barium oxide (F-43m, no. 216) / the RPA on the bulk modulus (on r2SCAN's orbitals) / bulk modulus K calculated within the RPA: 52 GPa [experimental value: BaO (rock salt, Fm-3m): bulk modulus = 75.4 GPa (298 K, adiabatic, Hill average of single-crystal constants, ultrasonic pulse)]
Nb2TiSiC4 (P3m1, no. 156), +0.8% uniaxial strain parallel to [11-20] / r2SCAN / cell volume per atom: 13.0 Å^3/atom